| Compound | Symmetry | System | Theory | Result |
|---|---|---|---|---|
| CsCl-type RhIn | Pm-3m | +1.5% uniaxial strain along [111] | SevenNet-l3i5 (machine-learned potential) | energy relative to the unstrained cell 1.411 meV/atom; uniaxial stress, positive in tension 1.717 GPa |
| Ru2V | Immm | -0.8% biaxial strain in the (100) plane | MACE-MPA-0 (machine-learned potential) | energy relative to the unstrained cell 2.693 meV/atom; mean in-plane stress, positive in tension -3.958 GPa |